Calculated properties

Formula  Space group  Method  Remark  Total spin moment per formula unit [μB]
tetragonal Sm4Cd3  I4/mmm  r2SCAN  4f moments left out; the magnetic order is undecided  0.00